Simulation summary

compound & space group & method & remark & result \\
\hline
orthorhombic Ag2MgGeS2Se2 & Fmm2 & r2SCAN & - & cell volume (32 atoms) 770.1 Å³ \\
hexagonal Gd3Mg4Ag2 & P-6 & PBE & - & cell volume (Z = 1) 228.6 Å³ \\
rhombohedral Mg2BiS & R-3m & r²SCAN+rVV10 & - & cell volume (hexagonal axes) 262.6 Å³; number of formula units Z 3; volume per atom 21.89 Å³ \\
hexagonal Sn & P6_122 & PBE & - & cell volume (6 atoms) 237.6 Å³ \\
orthorhombic Y3AlPo6 & Cmc2_1 & r2SCAN & - & cell volume 1421 Å³; number of formula units Z 4 \\
cubic MgTe & F-43m & HSE06 & - & cell volume 270.5 Å³; number of formula units Z 4 \\
orthorhombic WMo3S8 & Pmm2 & GFN1-xTB (tight binding) & doubtful: it relaxed to a cell whose proportions differ from the given one's by over 8% & cell volume 211.0 Å³; number of atoms in the cell 12; volume per atom 17.58 Å³ \\
Nb4CN3 & R-3m & PBEsol & - & cell volume (hexagonal axes) 255.6 Å³; number of atoms in the cell 24 \\
monoclinic MgZn4S3Te2 & Cm & PBEsol & - & cell volume 463.0 Å³; number of formula units Z 2 \\
full-Heusler Ni2TiSn & - & HSE06 & - & cell volume (16 atoms) 222.1 Å³ \\
tetragonal Zr4CoPt & P4/mcc & EAM (force field) & - & cell volume (Z = 2) 234.8 Å³; volume per atom 19.57 Å³ \\
orthorhombic CsPbSnI5 & Fmmm & MACE-MPA-0 (machine-learned potential) & - & cell volume (64 atoms) 2868 Å³; volume per atom 44.81 Å³ \\
tetragonal LaYCr2O8 & I-4m2 & r²SCAN+U & - & cell volume 337.7 Å³; number of formula units Z 2 \\
orthorhombic Ta2O3(C2O4)2 & Cmmm & r²SCAN+rVV10 & - & cell volume 487.6 Å³; number of formula units Z 2 \\
rhombohedral As2Te3 & - & r²SCAN+D3(BJ) & - & cell volume (hexagonal axes) 420.6 Å³; number of formula units Z 3 \\
tetragonal SrAuZn3 & I4mm & r²SCAN+SOC & - & cell volume 205.2 Å³; number of formula units Z 2 \\
orthorhombic CsBi3Se5 & Pnma & r²SCAN0 & - & cell volume 1187 Å³; number of atoms in the cell 36 \\
Fe2Si & Pnma & r2SCAN & - & cell volume (12 atoms) 136.9 Å³ \\
trigonal InGa2P3 & P3m1 & PBE+D3(BJ) & - & cell volume 132.5 Å³; number of atoms in the cell 6 \\
rhombohedral BaRh2Zn & R-3m & PET-OMAD-S (machine-learned potential) & - & cell volume (hexagonal axes) 275.5 Å³; number of formula units Z 3; volume per atom 22.96 Å³ \\
monoclinic B5P3As2 & C2 & GFN1-xTB (tight binding) & - & cell volume (20 atoms) 247.9 Å³ \\
trigonal TaRe2 & P-3m1 & PET-OMat-S (machine-learned potential) & - & cell volume (3 atoms) 48.03 Å³; volume per atom 16.01 Å³ \\
orthorhombic Ca5NbN5 & Pbcm & r2SCAN & - & cell volume (Z = 4) 714.6 Å³ \\
Rb2CaCd2O4 & C2/m & PBEsol & - & cell volume 332.1 Å³; number of atoms in the cell 18; volume per atom 18.45 Å³ \\